monoclinic copper tantalum oxide (CuTaO3) (No. 12), holes
functional: HSE06 + SOC
remark: The holes are so heavy that they may hop rather than move in bands, which the calculation assumes
peak thermoelectric power factor per relaxation time at 300 K: 3.5 ×10¹⁰ W/(m K² s)
peak thermoelectric power factor per relaxation time at 600 K: 3.5 ×10¹⁰ W/(m K² s)
peak thermoelectric power factor per relaxation time at 900 K: 4.0 ×10¹⁰ W/(m K² s)

monoclinic Ag1 O6 Sb1 Sr2 (No. 14), electrons
functional: r2SCAN + SOC
remark: The undoped crystal's own electrons and holes change the coefficient by 10 μV/K or more up to 10¹⁸ per cm³ at 900 K, and the second set's often at heavier doping and lower temperature too. Those values hang on the gap, and on giving electrons and holes the same relaxation time. r2SCAN usually makes a gap too narrow
peak thermoelectric power factor per relaxation time at 300 K: 21 ×10¹⁰ W/(m K² s)
peak thermoelectric power factor per relaxation time at 600 K: 30 ×10¹⁰ W/(m K² s)
peak thermoelectric power factor per relaxation time at 900 K: 33 ×10¹⁰ W/(m K² s)

tetragonal As4 Cd1 Ge2 Zn1 (No. 82), holes
functional: HSE06 + SOC
peak thermoelectric power factor per relaxation time at 300 K: 8.2 ×10¹⁰ W/(m K² s)
peak thermoelectric power factor per relaxation time at 600 K: 29 ×10¹⁰ W/(m K² s)
peak thermoelectric power factor per relaxation time at 900 K: 56 ×10¹⁰ W/(m K² s)

monoclinic Li2ZrF6 (dilithium hexafluorozirconate) (No. 15), holes
functional: r2SCAN + SOC
remark: The holes are so heavy that they may hop rather than move in bands, which the calculation assumes
peak thermoelectric power factor per relaxation time at 300 K: 10 ×10¹⁰ W/(m K² s)
peak thermoelectric power factor per relaxation time at 600 K: 12 ×10¹⁰ W/(m K² s)
peak thermoelectric power factor per relaxation time at 900 K: 11 ×10¹⁰ W/(m K² s)